[DFT (r2SCAN)] LiAsN2 (Pna21, no. 33): cell volume (16 atoms) = 173.4 Å³
[r²SCAN+U] FeCe2O5 (Pnma, no. 62): cell volume = 462.7 Å³, number of formula units Z = 4
[optB88-vdW] WMoSe2Te2 (P3m1): cell volume = 145.6 Å³, number of formula units Z = 1
[DFT (r2SCAN)] TiIr7 (Fm-3m): cell volume (Z = 4) = 455.7 Å³, volume per atom = 14.24 Å³
[DFT-PBEsol] AlB2-type VB2 (P6/mmm): cell volume (3 atoms) = 22.98 Å³, volume per atom = 7.661 Å³
[DFT-PBEsol] NiSi2 (P-3m1, no. 164): cell volume = 37.31 Å³, number of formula units Z = 1, volume per atom = 12.44 Å³
[DFT (r2SCAN)] Al11Mg4O20 (R-3m, no. 166): cell volume (hexagonal axes) = 1980 Å³, number of atoms in the cell = 210
[DFT-PBEsol] Ag6MoCrS8 (Amm2, no. 38): cell volume (32 atoms) = 684.6 Å³, volume per atom = 21.39 Å³
[MACE-MPA-0 (machine-learned potential)] NbMn4Mg (F-43m): cell volume (Z = 4) = 319.2 Å³
[DFT-PBEsol] Au2SrBa3O4I2 (Cm, no. 8): cell volume = 643.8 Å³, number of formula units Z = 2
[PET-OMAD-S (machine-learned potential)] Al2InAs3 (I-4m2, no. 119): cell volume (12 atoms) = 294.6 Å³
[MACE-MPA-0 (machine-learned potential)] ZnLiRbO2 (C2/m, no. 12): cell volume (20 atoms) = 289.0 Å³, volume per atom = 14.45 Å³
[MACE-MPA-0+D3(BJ) (machine-learned potential)] Hf2Mg2GeO8 (C2, no. 5): cell volume = 309.8 Å³, number of formula units Z = 2
[PET-OMat-S (machine-learned potential)] AlB3NAs3 (Pm): cell volume = 115.3 Å³, number of atoms in the cell = 8
[r²SCAN+rVV10] K2Pb3I8 (C2/m): cell volume = 1205 Å³, number of formula units Z = 2, volume per atom = 46.36 Å³
[DFT-PBE] AlSc3 (Pm-3m, no. 221): cell volume (Z = 1) = 86.84 Å³
[MS0] ScRhH6 (R-3m): cell volume (hexagonal axes, Z = 3) = 176.2 Å³
[DFT (r2SCAN)] BiFeO (R-3m, no. 166): cell volume (hexagonal axes, 18 atoms) = 322.7 Å³
[DFT (r2SCAN)] Nb2LaO6 (Pnma, no. 62): cell volume = 473.0 Å³, number of formula units Z = 4, volume per atom = 13.14 Å³
[DFT-PBE] LiLa2RuO6 (P21/c): cell volume (Z = 2) = 253.1 Å³, volume per atom = 12.65 Å³
[DFT (r2SCAN)] CoRhIn2O8 (P-1): cell volume = 133.4 Å³, number of atoms in the cell = 12
[DFT-PBEsol] Bi2AuAgCaBa (C2/m, no. 12): cell volume (24 atoms) = 682.5 Å³, volume per atom = 28.44 Å³
[r²SCAN+U] quadruple perovskite Fe4Cu3ErO12: cell volume (Z = 2) = 397.6 Å³
[DFT-PBEsol] ZnS (P63mc, no. 186): cell volume (Z = 16) = 614.3 Å³
[DFT (r2SCAN)] Rh4BaCsGe4 (Cmmm, no. 65): cell volume = 455.2 Å³, number of formula units Z = 2
[DFT-PBEsol] MgCd2ZnO4 (Pm): cell volume = 109.9 Å³, number of formula units Z = 1
[PBE+U] CrSeO3F (P21/c, no. 14): cell volume = 314.6 Å³, number of formula units Z = 4
[PET-OMat-S (machine-learned potential)] ZnCdSn2O4 (Cm, no. 8): cell volume (16 atoms) = 297.0 Å³
[PET-OMAD-S+D3(BJ) (machine-learned potential)] AlTi4N3 MAX phase: cell volume = 171.1 Å³, number of atoms in the cell = 16
[DFT-PBEsol] Ga6CoCa (P4/mmm, no. 123): cell volume = 141.1 Å³, number of atoms in the cell = 8
[PET-OMAD-S (machine-learned potential)] AlNi2Mo (P4/mmm, no. 123): cell volume (4 atoms) = 48.74 Å³
[SevenNet-0 (machine-learned potential)] MgCaSe2 (P4/mmm, no. 123): cell volume = 95.15 Å³, number of atoms in the cell = 4